When MnTlP3O9 (No. 62) is calculated with DFT-r2SCAN, the cell volume (56 atoms) is 849.5 Å³.
When BPO4 (No. 216) is calculated with MACE-MPA-0 (machine-learned potential), the conventional cell volume is 321.9 Å³ and the number of atoms in the cell is 24.